Crystal	Symmetry	Theory	Remark	Resistivity from phonons at 300 K (along c) [μΩ cm]	Electron-phonon coupling constant λ
In3NPSb	P3m1	PBEsol	doubtful	220.0	0.456